r2SCAN gives Sc2CrFe5B2 [P4212] a Sc 3d PDOS at E_F (states/eV/Sc atom) of 0.26, a Cr 3d PDOS at E_F (states/eV/Cr atom) of 0.49, a Fe 3d PDOS at E_F (states/eV/Fe atom) of 0.44 and a B 2p PDOS at E_F (states/eV/B atom) of 0.14.
r2SCAN gives Hf6As2S [C2/m, monoclinic] a Hf 5d PDOS at E_F (states/eV/Hf atom) of 0.82, an As 4s PDOS at E_F (states/eV/As atom) of 0.020, an As 4p PDOS at E_F (states/eV/As atom) of 0.093 and a S 3p PDOS at E_F (states/eV/S atom) of 0.060.